Be2Zn3SSe4 (space group Cm, monoclinic) / hybrid DFT (HSE06) / shortest distance between two atoms: 2.119 Å